Computed values

CaF2-type CoSi2, +1.5% uniaxial deformation along [001] | r2SCAN meta-GGA (remark: without LO-TO splitting) | ω_max(Γ) 346 cm-1
Li2SrHfF8 in I-4, temperature: 300 | r2SCAN meta-GGA | lattice thermal conductivity along the most conductive direction at 300 K (BTE, r2SCAN) 2.52 W/(m·K) | isotope-pure κph at T = 300 K, averaged over directions (BTE, r2SCAN) 2.48 W/(m·K) | τ_4ph⁻¹/τ_tot⁻¹ for heat-carrying modes (r2SCAN-BTE, T = 300 K) 9 % | Λ at κ_cum/κL = 0.5 (r2SCAN phonon BTE, 300 K) 25.6 nm
TiNbMoB6 in R3m | r2SCAN meta-GGA | density 6.08 g/cc | energy relative to the most stable decomposition products 34 meV per atom | E_coh per atom 6.72 eV/atom | electronic density of states at the Fermi level N(EF) 0.22 per eV per atom
NiSiP in P2_13 | GGA-PBE | atomic volume 14 Å3/atom